When SnWS4 (P2/m) is calculated with optB88-vdW, the bulk modulus B_0 is 39 GPa.
We ran r2SCAN+rVV10 on amorphous Ta55Al18Nb16Hf11 oxide (remark: a learned potential made the glass; this method failed its lab check; its conductivities tend to be low) and found that its Allen–Feldman thermal conductivity κ_AF at T = 100 K is 0.351 W/(m K), its Allen–Feldman thermal conductivity κ_AF at T = 150 K is 0.478 W/(m K), its Allen–Feldman thermal conductivity κ_AF at T = 200 K is 0.572 W/(m K), its Allen–Feldman thermal conductivity κ_AF at T = 250 K is 0.641 W/(m K), its Allen–Feldman thermal conductivity κ_AF at T = 400 K is 0.762 W/(m K) and its Allen–Feldman thermal conductivity κ_AF at T = 500 K is 0.803 W/(m K).
When BaSr2MgSe4 (Cmcm, #63) is calculated with r2SCAN+rVV10, the E_hull is 49 meV per atom, the cohesion energy is 4.46 eV atom⁻¹ and the density ρ is 4.45 g/cm3.
We ran r2SCAN meta-GGA on Tl4RaSe7 (Pmn21, #31) and found that its net magnetization is 0.00 μ_B/atom.